crystal	space group	theory	remark	effective mass of electrons [m0]
InGaAlP3 (indium gallium aluminum phosphide)	Pmm2	r2SCAN	doubtful	0.36
Ca2S3O3	C2	LDA	-	0.61
TaO2 (tantalum oxide)	I4_1/a	mBEEF	-	1.42
KMg2BO3Br2	R32	MS1	-	0.47
PbHgSe2 (lead mercury selenide)	Pnma	r2SCAN	-	0.25
Ca3P2S8	P-3m1	r2SCAN	-	0.57
Ag3TiF7	R3m	HSE06	-	0.68
TlCd2MnBr8 (thallium cadmium manganese bromide)	P-1	r²SCAN+U+rVV10	-	3.30